Computed values

formula; space group; functional; lowest Γ-point phonon frequency excluding acoustic modes (imaginary reported as negative) [cm⁻¹]
LiZnGe; P6₃mc, hexagonal; MACE-MPA-0 (machine-learned potential); 59.35